Zr2NiRuBi2 (space group I-42d) was studied in r2SCAN meta-GGA (remark: without LO-TO splitting), where its highest-frequency Γ mode without LO–TO splitting equals 211 cm-1.
MgTlBiCl6 (space group P312) (+1.2% biaxial strain in the (11-20) plane) was studied in r2SCAN meta-GGA (remark: without LO-TO splitting), where its highest-frequency Γ mode without LO–TO splitting equals 269 cm-1.